RhPt2Al4 (R-3m) / HSE06 / density of states within about 0.2 eV of the Fermi level: 0.113 states/eV per atom
Ru₂O₂IBr₃ (P1), with the lattice vectors of Nb₂O₂IBr₃ / r²SCAN / density of states within about 0.2 eV of the Fermi level: 0.495 states/eV per atom
CaLaMg₄Cu₄ (P1̄) / r²SCAN / density of states within about 0.2 eV of the Fermi level: 0.493 states/eV per atom
SrMn₂Sb₂ (P3̄m1), -2% (0001) biaxial strain / HSE06 (remark: not the ground state; doubtful: it relaxed to a cell whose proportions differ from the given one's by over 8%) / density of states within about 0.2 eV of the Fermi level: 0.048 states/eV per atom / spin polarisation near the Fermi level: -47.61 % / largest spin moment on one atom: 4.668 μB / energy relative to the unstrained cell: 7.221 meV/atom / mean in-plane stress, positive in tension: -2.035 GPa
L12 TiPd3 (Pm-3m), -3% biaxial strain in the (111) plane / SCAN / density of states within about 0.2 eV of the Fermi level: 0.382 states/eV per atom / mean Fermi velocity: 2.626 10⁵ m/s / energy relative to the unstrained cell: 38.03 meV/atom / mean in-plane stress, positive in tension: -15.15 GPa
Ti₂NbZn (Fm3̄m) / PBEsol / density of states within about 0.2 eV of the Fermi level: 1.022 states/eV per atom / mean Fermi velocity: 2.868 10⁵ m/s / shear modulus (Hill average): 39.70 GPa / Young's modulus (Hill average): 108.6 GPa / elastic constant C11: 164.3 GPa / elastic constant C12: 122.9 GPa
CaFeNiSi2 (I-4m2), (100) surface, 11.6 Å film / PBEsol / density of states within about 0.2 eV of the Fermi level: 0.644 states/eV per atom / spin polarisation near the Fermi level: -3.99 % / largest spin moment on one atom: 1.769 μB
PbGe₃ (I4̄2d), with the lattice vectors of SnGe₃ / r²SCAN / density of states within about 0.2 eV of the Fermi level: 0.031 states/eV per atom
Hf5Si (R32) / r²SCAN / density of states within about 0.2 eV of the Fermi level: 0.582 states/eV per atom
InLuZn (P6̄2m), with the lattice vectors of MgLuZn / AM05 / density of states within about 0.2 eV of the Fermi level: 0.556 states/eV per atom
CaLiIn₅ (P4/mmm) / AM05 / density of states within about 0.2 eV of the Fermi level: 0.475 states/eV per atom
Co₈Cu (I4/mmm), (0 0 1) surface plane, film 7.0 angstroms in thickness / r²SCAN / density of states within about 0.2 eV of the Fermi level: 0.750 states/eV per atom / spin polarisation near the Fermi level: -64.19 % / largest spin moment on one atom: 2.045 μB